Computed values

| Compound | Symmetry | Functional | Result |
|---|---|---|---|
| CuMnAsO6 | P-31c | r2SCAN+U | volume of the conventional unit cell (18 atoms) 170.3 Å³ |
| Hg4P | R-3m | PBEsol | volume of the conventional unit cell (hexagonal axes, Z = 3) 323.0 Å³ |
| Pt3In2 | P63/mmc | PET-OMat-S (machine-learned potential) | volume of the conventional unit cell (20 atoms) 388.8 Å³ |
| CaHOBr | P63mc | MACE-MPA-0 (machine-learned potential) | volume of the conventional unit cell (8 atoms) 142.0 Å³ |
| BaAlF5 | Immm | r2SCAN | volume of the conventional unit cell 186.5 Å³; number of formula units Z 2 |
| MoP | P63/mmc | LDA | volume of the conventional unit cell (Z = 2) 56.04 Å³ |
| CsNa2I3 | C2/m | r2SCAN | volume of the conventional unit cell (Z = 2) 488.3 Å³ |
| Sn2HfTiO6 | Amm2 | MACE-MPA-0 (machine-learned potential) | volume of the conventional unit cell (20 atoms) 283.6 Å³ |
| CaCoNi2B2 | P6/mmm | r2SCAN | volume of the conventional unit cell (18 atoms) 194.8 Å³; volume per atom 10.82 Å³ |
| Cs2RbI3 | P-3m1 | PET-OMAD-S (machine-learned potential) | volume of the conventional unit cell (6 atoms) 265.3 Å³; volume per atom 44.22 Å³ |
| Sn2S3Se | C2/m | r2SCAN+D3(BJ) | volume of the conventional unit cell 571.9 Å³; number of formula units Z 4 |
| ZnLa2SiO6 | R-3 | MACE-MPA-0 (machine-learned potential) | volume of the conventional unit cell (hexagonal axes, Z = 3) 347.8 Å³; volume per atom 11.59 Å³ |
| GaScIn2N4 | Cm | HSE06 | volume of the conventional unit cell 183.0 Å³; number of atoms in the cell 16 |
| K2PbSnBr6 | P4/mmm | PBE | volume of the conventional unit cell 415.6 Å³; number of formula units Z 1; volume per atom 41.56 Å³ |
| Ti3Ir2In3 | P-62m | SevenNet-l3i5 (machine-learned potential) | volume of the conventional unit cell (8 atoms) 143.8 Å³ |
| gamma-InSe | R3m | PET-OMat (a learned potential that was trained on PBE), at its own relaxed structure and not DFT's | volume of the conventional unit cell (hexagonal axes) 395.4 Å³; number of formula units Z 6 |